Calculated properties

Fe3Ni2Si3 [P63/mcm] was studied in r²SCAN, where its crystal density equals 6.81 g/cm³, its energy above the convex hull of competing phases equals 17 meV per atom, its cohesive energy of the solid equals 5.01 eV per atom and its N(EF) equals 0.33 per eV per atom.
Within r²SCAN+rVV10, β-BeO is found to have a crystal density of 2.92 g/cm³, an energy above the convex hull of competing phases of 18 meV per atom and a cohesive energy of the solid of 6.35 eV per atom. Measurements on it find a density of 2.69 g/cm³ (beta, tetragonal). Measurements on BeO (P63mc) find a cohesive energy of 1183.1 kJ/mol (298 K, standard enthalpy of atomisation).
orthorhombic CaFe3Sn4 [#69] was studied in r²SCAN, where its crystal density equals 7.12 g/cm³, its energy above the convex hull of competing phases equals 119 meV per atom, its cohesive energy of the solid equals 3.73 eV per atom and its N(EF) equals 0.24 per eV per atom.
Within r²SCAN, NbPd4 [I4/m] is found to have a crystal density of 11.29 g/cm³, a ⟨dNN⟩ of 2.754 Å, a unit cell dimension a of 6.295 Å, a c-axis lattice parameter of 3.848 Å and an average of the 12 shortest interatomic distances from the Pd site of 2.786 Å.
Within GGA-PBEsol, tetragonal Ag2Au5V [#139] is found to have a crystal density of 15.69 g/cm³, a ⟨dNN⟩ of 2.831 Å, a unit cell dimension a of 4.073 Å, a c-axis lattice parameter of 15.96 Å and an average of the 12 shortest interatomic distances from the V site of 2.840 Å.
Within r²SCAN+U, a random solid solution of CaV0.125Ti0.875O3 [#62] is found to have a crystal density of 4.07 g/cm³ and a relative volume deviation from Vegard's law of 0.1 %.
Si0.54Ta0.39Mg0.07O2.12 glass was studied in a learned potential, where its density (d) equals 4.189 g/cm³, its number density of atoms equals 64.904 atoms/nm³ and its cation coordination number (average) equals 4.552.
trigonal Ca2O3V [#164] was studied in r²SCAN+U, where its crystal density equals 4.03 g/cm³ and its energy above the convex hull of competing phases equals 27 meV per atom.